Computed values

| compound | space group | case | functional | remark | result |
|---|---|---|---|---|---|
| CdMn4S5 | I4/m | - | r²SCAN | - | net magnetization 0.0 μB per atom |
| Mn4GaAlC2 | No. 187 | - | r²SCAN | - | net magnetization 0.0 μB per atom |
| Bi2InS4Cl | No. 12 | - | r2SCAN+rVV10 | - | valence-band density-of-states effective mass 3.4 m₀; effective density of states for holes at T = 300 K 1.6e+20 cm^-3; ΔE(VB1–VB2) 0.02 eV |
| MnPd5In4 | No. 123 | - | r²SCAN | - | normalized volume derivative of the magnetic moment, (V/M)(dM/dV) 0.29; bulk modulus 134 GPa |
| CoMnCr4S8 | F-43m | at 300 K | r²SCAN | - | lattice thermal conductivity 20 W/(m K); monoisotopic lattice thermal conductivity 20 W/(m K); κ_lat (grain size 100 nm) 8.1 W/(m K); phonon thermal diffusivity 9.9 mm²/s; isochoric heat capacity per unit volume 2.04 MJ/(m³ K); heat-capacity-weighted anharmonic linewidth (% of frequency) 0.53 |
| C15H10ClNO2 | No. 2 | - | r2SCAN+rVV10 | - | formation energy relative to the convex hull 270 meV atom⁻¹; cohesive energy 5.32 eV per atom; density ρ 1.52 g/cm3 |
| Sr2Ge3O8 | C2/m | Al on Ge's site, site 4h at 0 0.26 0.5 | HSE06 | - | ε(1+/1-) − Ev 1.28 eV; Ec − ε(1+/1-) 3.39 eV |
| amorphous Ta51Si19Al15Ti15 oxide | - | - | r2SCAN with HSE06's shift | a learned potential made the glass | calculated optical band gap Eg from the Tauc plot 4.535 eV; refractive index at a wavelength of 633 nm 1.931 |